Q: What does r²SCAN give for Tl2Li3I5 (space group C2/m)?
A: The cell volume is 692.1 Å³, the number of formula units Z is 2 and the volume per atom is 34.61 Å³.

Task: estimate the r²SCAN result for HfZr₃Se₇S (space group C2).
Answer: cell volume 634.1 Å³ and number of formula units Z 2

Task: estimate the HSE06 result for PdCuZn (space group I4mm) (remark: doubtful: it relaxed to a cell whose proportions differ from the given one's by over 8%).
Answer: unit cell volume (Z = 2) 81.49 Å³

Q: What does r²SCAN give for ScPd₂ (space group Fddd)?
A: The cell volume V (Z = 8) is 397.7 Å³.

Task: estimate the SevenNet-0 (machine-learned potential) result for cubic LaTiO3 (space group Pm-3m).
Answer: cell volume V (5 atoms) 62.01 Å³

Q: What does GGA-PBEsol give for Ge₂Sb₂Te₅ (space group Cm)?
A: The unit cell volume (Z = 2) is 538.4 Å³.

Q: What does BEEF-vdW give for ε-Cu₃Sn (space group Pmmn)?
A: The conventional cell volume is 119.9 Å³ and the number of formula units Z is 2.

Q: What does GGA-PBEsol give for CsSnSb (space group P3m1)?
A: The cell volume V (3 atoms) is 119.2 Å³ and the volume per atom is 39.73 Å³.

Q: What does rev-vdW-DF2 give for SrCd₂Br₆ (space group P-31m)?
A: The cell volume is 285.9 Å³, the number of formula units Z is 1 and the volume per atom is 31.77 Å³.

Q: What does r²SCAN give for Rh₂S₃ (space group Pbcn)?
A: The conventional cell volume (20 atoms) is 315.2 Å³ and the volume per atom is 15.76 Å³.

Task: estimate the GGA-PBE result for rock salt CsBr (space group Fm-3m).
Answer: volume of the unit cell (Z = 4) 403.2 Å³

Task: estimate the SevenNet-l3i5 (machine-learned potential) result for MgFePd₆ (space group P4/mmm).
Answer: unit cell volume (8 atoms) 120.6 Å³